DFT results

Pb2TiSnO6 [P4/mmm, no. 123] was studied in GGA-PBEsol, where its volume of the conventional unit cell (10 atoms) equals 128.1 Å³.
Ga4TeSeS2 [Pm, no. 6] was studied in rVV10, where its volume of the conventional unit cell equals 206.2 Å³ and its number of atoms in the cell equals 8.
RuNi3Ge2Si2 [Pm, no. 6] was studied in GGA-PBE, where its volume of the conventional unit cell equals 106.9 Å³, its number of formula units Z equals 1 and its volume per atom equals 13.37 Å³.
VMoN2 [P-6m2, no. 187] was studied in GGA-PBEsol, where its volume of the conventional unit cell equals 36.57 Å³ and its number of atoms in the cell equals 4.
Cs2AgGdBr6 [Fm-3m] was studied in GGA-PBEsol, where its volume of the conventional unit cell equals 1382 Å³ and its number of formula units Z equals 4.
Within r²SCAN, ScNiSi [Imm2, no. 44] is found to have a volume of the conventional unit cell of 530.3 Å³ and a number of formula units Z of 12.
Within EAM (force field), Pt2Al [Cmc21] (remark: doubtful: it relaxed to a cell whose proportions differ from the given one's by over 8%) is found to have a volume of the conventional unit cell of 185.6 Å³ and a number of atoms in the cell of 12.
Li2SnO3 [Cmmm, no. 65] was studied in LDA, where its volume of the conventional unit cell (Z = 2) equals 124.0 Å³.
TiPt6Sn [P4/mmm, no. 123] was studied in r²SCAN, where its volume of the conventional unit cell equals 125.6 Å³ and its number of atoms in the cell equals 8.
CaCu2Se2 [P-3m1, no. 164] was studied in vdW-DF-C09, where its volume of the conventional unit cell (5 atoms) equals 97.41 Å³.
Cr5Fe3 [Cmmm, no. 65] was studied in MEAM (force field), where its volume of the conventional unit cell equals 190.1 Å³ and its number of formula units Z equals 2.
Within PET-MAD-S 1.6 (machine-learned potential), CSi5N8 [I-4, no. 82] is found to have a volume of the conventional unit cell of 248.5 Å³ and a number of atoms in the cell of 28.
Within LDA, cubic ZnSe is found to have a volume of the conventional unit cell (Z = 4) of 172.3 Å³ and a volume per atom of 21.53 Å³.
Zn3Mg2S4Se [I-4m2, no. 119] was studied in SevenNet-l3i5+D3(BJ) (machine-learned potential), where its volume of the conventional unit cell equals 423.9 Å³ and its number of formula units Z equals 2.
Ga3AlNSbAs2 [Pm] was studied in r2SCAN+D4, where its volume of the conventional unit cell equals 162.3 Å³, its number of atoms in the cell equals 8 and its volume per atom equals 20.28 Å³.
Ba2ZrNbO6 [Fm-3m] was studied in SevenNet-l3i5 (machine-learned potential), where its volume of the conventional unit cell equals 594.5 Å³ and its number of atoms in the cell equals 40.
Within r2SCAN+rVV10, BaYCuTe3 [Cmcm, no. 63] is found to have a volume of the conventional unit cell (24 atoms) of 740.6 Å³.
Bi3InO6 [Ia-3, no. 206] was studied in r²SCAN, where its volume of the conventional unit cell (80 atoms) equals 1302 Å³ and its volume per atom equals 16.27 Å³.
Within r²SCAN, tetragonal SrHfO3 [I4/mcm] is found to have a volume of the conventional unit cell (20 atoms) of 271.7 Å³.
Within LDA+SOC, zinc-blende TiC is found to have a volume of the conventional unit cell (8 atoms) of 100.3 Å³.
ZrTi3Co2Ni2Ge4 [Pm, no. 6] was studied in SevenNet-l3i5 (machine-learned potential), where its volume of the conventional unit cell equals 172.9 Å³ and its number of formula units Z equals 1.
Within PET-OMat-S (machine-learned potential), inverse perovskite Lu3InN is found to have a volume of the conventional unit cell (Z = 1) of 102.6 Å³.
Within GGA-PBE, In2GaAlP4 [P3m1, no. 156] is found to have a volume of the conventional unit cell of 188.5 Å³ and a number of formula units Z of 1.
K2OsO2F4 [C2/m, no. 12] was studied in HSE (remark: doubtful: two programs disagree under PBEsol), where its volume of the conventional unit cell (Z = 2) equals 280.2 Å³ and its volume per atom equals 15.57 Å³.